First-principles data

## trigonal GeBi4Te7 (P-3m1)
rev-vdW-DF2 results
unit-cell volume (Z = 1): 402.9 Å³

## tetragonal ErBi2O4Cl (P4/mmm)
hybrid DFT (HSE06) results
unit-cell volume (8 atoms): 132.0 Å³

## rhombohedral Lu2InS (R-3m)
DFT (PBEsol) results
unit-cell volume (hexagonal axes, Z = 3): 267.0 Å³
volume per atom: 22.25 Å³

## trigonal Cu6BC5N2 (P3m1)
r2SCAN+rVV10 results
unit-cell volume: 121.7 Å³
number of formula units Z: 1

## orthorhombic Pb2MnO3 (Pmmn)
r2SCAN+U+rVV10 results
unit-cell volume: 213.7 Å³
number of formula units Z: 2
volume per atom: 17.81 Å³

## tetragonal Ba2TaOsO6 (P4/mmm)
MACE-MPA-0 (machine-learned potential) results
unit-cell volume: 139.2 Å³
number of atoms in the cell: 10

## monoclinic BiSb3Se3Te3 (Cm)
PET-OMAD-S+D3(BJ) (machine-learned potential) results
unit-cell volume: 554.6 Å³
number of atoms in the cell: 20
volume per atom: 27.73 Å³

## trigonal Pt2TeSe6 (P-31m)
DFT (PBEsol) results
unit-cell volume (9 atoms): 192.5 Å³
volume per atom: 21.38 Å³

## orthorhombic Zr3Ta5N8 (Amm2)
hybrid DFT (HSE06) results
unit-cell volume: 350.0 Å³
number of atoms in the cell: 32
volume per atom: 10.94 Å³

## rhombohedral Ta3Ti5 (R32)
MACE-MPA-0 (machine-learned potential) results
unit-cell volume (hexagonal axes, Z = 3): 426.2 Å³
volume per atom: 17.76 Å³

## rhombohedral In8PAs4Sb3 (R3m)
PET-MAD-S 1.6 (machine-learned potential) results
unit-cell volume (hexagonal axes): 1459 Å³
number of atoms in the cell: 48
volume per atom: 30.40 Å³

## hexagonal Bi2Ta3S6 (P-62m)
DFT (r2SCAN) results
unit-cell volume: 249.8 Å³
number of formula units Z: 1
volume per atom: 22.71 Å³